Al2C3GaZr6 (C2/m, No. 12) by optB88-vdW -> average DOS within approximately ±0.4 eV of the Fermi level 0.411 states/eV per atom
HfN8Nb5Ta2 (P1, No. 1), neutral Nb on the Ta site (NbTa) (site 1 of 2), 32-atom cell by GGA-PBEsol -> average DOS within approximately ±0.4 eV of the Fermi level 0.258 states/eV per atom
Ca4MgIn3 (R-3m) by r²SCAN+D3(BJ) -> average DOS within approximately ±0.4 eV of the Fermi level 0.453 states/eV per atom
HfTiSe2Te2 (P3m1), Sb substituting for Te (site 1 of 4), 1 in 12 by optB88-vdW -> average DOS within approximately ±0.4 eV of the Fermi level 0.428 states/eV per atom
Al6Co2CuRh2Ru (Pmm2, No. 25) by GGA-PBEsol -> average DOS within approximately ±0.4 eV of the Fermi level 0.392 states/eV per atom
1T-NbS2 (P-3m1) by optPBE-vdW -> average DOS within approximately ±0.4 eV of the Fermi level 0.544 states/eV per atom
NbMo3Se4Te4 (P3m1), Cr substituting for Mo (next to 6 Se), 1 in 9 by r²SCAN+rVV10 (remark: doubtful: the cells may be in different spin or electronic states, so their differences needn't come from the stated change) -> average DOS within approximately ±0.4 eV of the Fermi level 0.262 states/eV per atom, spin polarization near the Fermi level -8.62 %, total spin moment m_s of the cell 2.503 Bohr magnetons
S5Te3Ti4 (P3m1, No. 156) by DFT-LDA -> average DOS within approximately ±0.4 eV of the Fermi level 0.501 states/eV per atom
Sn7Si2C3 (P3m1), at 6 GPa by GGA-PBEsol -> average DOS within approximately ±0.4 eV of the Fermi level 0.412 states/eV per atom
Hf2SeZr (Cmcm, No. 63) by BEEF-vdW -> average DOS within approximately ±0.4 eV of the Fermi level 0.636 states/eV per atom
BiPd5 (Cmme, No. 67), +2.25% uniaxial strain along [100] by GGA-PBEsol -> average DOS within approximately ±0.4 eV of the Fermi level 0.777 states/eV per atom, energy difference ΔE with respect to the unstrained lattice 2.748 meV atom⁻¹, σ_uniaxial (tensile > 0) 2.309 GPa
anti-ThCr2Si2-type BiLa2O2, vanadium dopant on a La site, 1 in 10 by r²SCAN -> average DOS within approximately ±0.4 eV of the Fermi level 0.193 states/eV per atom, spin polarization near the Fermi level 15.73 %, total spin moment m_s of the cell 2.038 Bohr magnetons, maximum local spin moment 1.602 Bohr magnetons
AuIn4IrSr2 (Amm2, No. 38), neutral In on the Au site (InAu), 32-atom cell by rev-vdW-DF2 -> average DOS within approximately ±0.4 eV of the Fermi level 0.483 states/eV per atom
LaRh2B2N (I4/mmm), Cl substituting for N, 1 in 5 by r²SCAN+D3(BJ)-ATM -> average DOS within approximately ±0.4 eV of the Fermi level 0.226 states/eV per atom
auricupride (AuCu3), Ni dopant on an Au site (NiAu), 1 in 8 by N12 -> average DOS within approximately ±0.4 eV of the Fermi level 0.278 states/eV per atom
La2Pt4AlSi3 (C222), Pb substituting for Si (4-fold site), 1 in 9 by HSE -> average DOS within approximately ±0.4 eV of the Fermi level 0.397 states/eV per atom
MnPd4Sc5 (P4/mmm, No. 123), spins alternating (100) planes by GGA-PBEsol -> average DOS within approximately ±0.4 eV of the Fermi level 0.831 states/eV per atom
AuCu5Zn2 (Pbam, No. 55) by GGA-PBEsol -> average DOS within approximately ±0.4 eV of the Fermi level 0.291 states/eV per atom
Nb11PdSe16 (Pm, No. 6) by optPBE-vdW -> average DOS within approximately ±0.4 eV of the Fermi level 0.434 states/eV per atom
CHf2 (P-3m1, No. 164) by mBEEF -> average DOS within approximately ±0.4 eV of the Fermi level 0.653 states/eV per atom
CMgNb2 (R-3m, No. 166) by r²SCAN+SOC -> average DOS within approximately ±0.4 eV of the Fermi level 0.544 states/eV per atom
CGa6Zr10 (P-31m, No. 162), Ti dopant on a Zr site (TiZr) (site 3 of 3), 10% Ti by r²SCAN -> average DOS within approximately ±0.4 eV of the Fermi level 0.754 states/eV per atom
C3Ti5V2 (R-3m, No. 166) by r²SCAN -> average DOS within approximately ±0.4 eV of the Fermi level 0.796 states/eV per atom
Ge4NbNi4W3 (Pm, No. 6), -0.75% biaxial strain in the (001) plane by HSE03+SOC -> average DOS within approximately ±0.4 eV of the Fermi level 0.327 states/eV per atom